Calculated properties

MnZnO2 [Cm, #8]
functional: MACE-MPA-0 (machine-learned potential)
remark: doubtful
volume of the conventional unit cell (8 atoms): 105.8 Å³